Simulation summary

## Sc2TiRu3Si3(010) surface in Amm2, No. 38, slab thickness = 5.8 Å
MACE-MPA-0 (machine-learned potential) results
surface energy σ: 2.02 J m⁻²

## C6H14Cl2Na2O9S2 in C2/c, No. 15
r²SCAN+rVV10 shifted to the HSE06 gap results
E_onset (direct absorption, α = 1/μm): 6.93 eV
calculated blueshift of the absorption onset from the bandgap: 0.27 eV
E_onset (direct absorption, α = 10/μm): 7.91 eV
α_dir(589 nm): 0.00 per μm
η_max of an ideal 0.5 μm thick solar cell (direct transitions only): 0.0 %

## In4N2PSb in P3m1, No. 156, under biaxial strain of -3% in the (0001) plane, other dimensions fixed
CHGNet 0.3.0 (machine-learned potential) results
remark: doubtful: it relaxed to a cell whose proportions differ from the given one's by over 8%
lowest q = 0 optical phonon frequency ν_opt (minus sign if imaginary): 15.52 cm⁻¹

## Zr5C4(10-11) surface in R-3m, No. 166, slab thickness = 5.7 Å
DFT (PBEsol) results
density of states N(E) averaged over approximately EF ± 0.2 eV: 0.767 states/eV per atom

## (C2H10N2)(C4H2O4) in P-1, No. 2
r²SCAN+rVV10 results
electron effective mass for density of states calculations: 3.5 m_e
300 K effective density of conduction-band states NC: 1.6e+20 per cm³
gap to the next-higher conduction band: 2.98 eV
effective mass of holes: 9.4 m_e
hole density-of-states effective mass: 14 m_e
Nv at 300 K: 1.3e+21 per cm³

## CsTa3O6(SeO3)2 in P-3m1, No. 164, structure relaxed at the r²SCAN level
G0W0@HSE06 results
calculated band-gap energy: 5.13 eV

## half-Heusler ScPdBi, p-type transport
r²SCAN + SOC results
remark: The undoped crystal's own electrons and holes change the coefficient by 10 μV/K or more up to 10¹⁹ per cm³ at 300 K, up to 10²⁰ at 600 K and up to 10²⁰ at 900 K, and the second set's often at heavier doping and lower temperature too. Those values hang on the gap, and on giving electrons and holes the same relaxation time. HSE06 gives these bands a gap of 0.24 eV
max. power factor/τ (T = 300 K): 6.2 ×10¹⁰ W/(m K² s)
max. power factor/τ (T = 600 K): 16 ×10¹⁰ W/(m K² s)
max. power factor/τ (T = 900 K): 29 ×10¹⁰ W/(m K² s)

## Zr2Rh5As in Pbam
r2SCAN meta-GGA results
CIELAB lightness L*: 79
CIE a*: -1
CIELAB b* (+ yellow, − blue): 2
CIELAB chroma C*: 2

## Ba5AgZn2 in I4/mcm, No. 140
r2SCAN meta-GGA results
Ba 5p PDOS per atom integrated over occupied states: 6.0
centroid of the occupied Ba 5p PDOS (EF = 0): -14.57 eV
Ag 4d PDOS per atom integrated over occupied states: 9.9
centroid of the occupied Ag 4d PDOS (EF = 0): -4.78 eV
Zn 3d PDOS per atom integrated over occupied states: 10
centroid of the occupied Zn 3d PDOS (EF = 0): -7.27 eV

## TaCoIrZn in F-43m, No. 216
r2SCAN meta-GGA results
spectral reflectance R(λ) at 450 nm: 50 %
spectral reflectance R(λ) at 550 nm: 49 %
spectral reflectance R(λ) at 633 nm: 48 %
spectral reflectance R(λ) at 650 nm: 48 %

## SrZn2 in Imma
r2SCAN meta-GGA results
shear modulus μ: 16 GPa
elastic modulus: 42 GPa

## Fr2VSe3 in Cmcm, No. 63
r²SCAN+rVV10 results
E above hull: 20 meV atom⁻¹
density: 5.83 g/cm3
SOC-corrected formation energy: -1.233 eV atom⁻¹